HSE06 predicts that TeO3 (R-3c) has a volume of the conventional unit cell (hexagonal axes) of 276.9 Å³ and a number of atoms in the cell of 24.

PET-OMAD-S (machine-learned potential) predicts that Hg₂S₂SeZn (I4̄m2) has a volume of the conventional unit cell of 289.6 Å³, a number of atoms in the cell of 12 and a volume per atom of 24.13 Å³.